Calculated properties

At the HSE level, Mo2FeTlO8 (space group No. 164) shows a computed direct band gap of 3.61 eV and a bandgap calculated with spin–orbit coupling (SOC) of 3.55 eV.
According to r²SCAN, In3SbTe2 (indium antimony telluride) (space group No. 71) has a frequency of the lowest Γ-point optical mode (negative values denote imaginary frequencies) of 49.31 cm^-1.
According to r²SCAN-L, Nb on the Ta site in PtCo5TaTi (space group No. 25) (site fraction 1/4) has a mean density of states in a window of roughly ±0.4 eV centred on E_F of 0.949 states/eV per atom.
According to r²SCAN, Ta2Pb3O8 (space group No. 166) has a frequency of the lowest Γ-point optical mode (negative values denote imaginary frequencies) of -43.14 cm^-1.
At the r²SCAN level, CaBi6O20P4 (space group No. 2) shows a heat capacity per unit mass at constant volume and 298 K of 0.321 J/(g K).
At the HSE level, InAl2Ag3Zr6 (space group No. 65) shows a computed bandgap of 0.0 eV.
According to r²SCAN, a random alloy of Mn0.25Ta0.75CoGe (space group Pnma) has a mixing enthalpy ΔH_mix of 33.2 meV per atom, a regular solution parameter Ω of 0.532 eV per shared site, a net magnetic spin moment μ_spin of 0.45 Bohr magnetons per atom, a D_calc of 11.3 g/cm3 and an excess volume relative to Vegard's law of 1.4 %.
At the r²SCAN level, Ga3IrBa (space group No. 2) shows an average QTAIM atomic volume of Ba of 29.8 Å3, an average QTAIM atomic volume of Ir of 28.2 Å3 and an average QTAIM atomic volume of Ga of 20.9 Å3.
At the GGA-PBEsol level, Al8Cu3CoRu4 (space group No. 38) shows a heat of formation of -0.5 eV/atom.
According to r²SCAN+rVV10, the 121Sb Mössbauer spectrum of EuOs4Sb12 (space group Im-3) has a δ(Sb) relative to InSb of 0.10 mm/s, a quadrupolar coupling constant at the Sb nucleus of 8.84 mm/s, a V_zz at the Sb nucleus of -20.2 ×10²¹ V/m² and a η_Q(Sb) of 0.44.
According to B1WC, Y on the Sb site (site 1 of 2) in GeSb2Te4 (GST-124) (space group No. 160) (site fraction 1/8) has a computed largest E_g near the Fermi energy of 0.685 eV and a computed highest occupied to lowest unoccupied eigenvalue gap of 0.685 eV.
At the r²SCAN+rVV10 level, the (010) surface of Ag2SiTe3 (space group No. 9) shows a specific surface energy of 0.5 J/m2.